Computed values

At the r2SCAN meta-GGA level, Hf2TaC3 (space group Pnma) shows a hull distance of 9 meV per atom, a cohesive energy of the solid of 8.24 eV/atom, a Fermi-level density of states of 0.22 per eV per atom, a bare electronic specific heat coefficient γ of 3.06 mJ/(mol K²), a volumetric mass density of 13.29 g/cc and a formation enthalpy with spin-orbit coupling of -0.980 eV/atom.

According to r2SCAN meta-GGA, La₇RuPt₄ (space group Cm) has a hull distance of 26 meV per atom, a cohesive energy of the solid of 5.64 eV/atom, a Fermi-level density of states of 0.69 per eV per atom, a bare electronic specific heat coefficient γ of 19.6 mJ/(mol K²), a volumetric mass density of 8.81 g/cc and a formation enthalpy with spin-orbit coupling of -0.896 eV/atom.

According to PBEsol+DMFT, VHf2SeS5 (space group Cm) (at 1 GPa) has an electronic specific heat coefficient of 40.230 mJ/(mol K²).

According to PBEsol+DMFT, RuSe₄ (space group C2/m) has an electronic specific heat coefficient of 2.750 mJ/(mol K²).

According to r2SCAN meta-GGA, MgTiSiO₅ (space group Cc) has a constant-volume heat capacity at 50 K of 12.8 J/(mol K), a constant-volume heat capacity at 100 K of 46.4 J/(mol K), a constant-volume heat capacity at 200 K of 103.2 J/(mol K), a constant-volume heat capacity at 298 K of 136.0 J/(mol K), a constant-volume heat capacity at 600 K of 177.6 J/(mol K) and a constant-volume heat capacity at 1000 K of 190.4 J/(mol K).

At the r2SCAN meta-GGA level, BaSr₂CaPt (space group P4/mmm) shows a hull distance of 55 meV per atom, a cohesive energy of the solid of 3.12 eV/atom, a Fermi-level density of states of 0.67 per eV per atom, a bare electronic specific heat coefficient γ of 7.85 mJ/(mol K²), a volumetric mass density of 4.25 g/cc and a formation enthalpy with spin-orbit coupling of -0.413 eV/atom.

At the PBEsol+DMFT level, CoP (cobalt monophosphide) (space group I4₁md) shows an electronic specific heat coefficient of 5.178 mJ/(mol K²).

At the r2SCAN meta-GGA level, EuAcMg₂ (space group P4/mmm) shows a hull distance of 15 meV per atom, a cohesive energy of the solid of 2.38 eV/atom, a Fermi-level density of states of 0.71 per eV per atom, a bare electronic specific heat coefficient γ of 6.64 mJ/(mol K²), a volumetric mass density of 5.19 g/cc and a formation enthalpy with spin-orbit coupling of -0.101 eV/atom.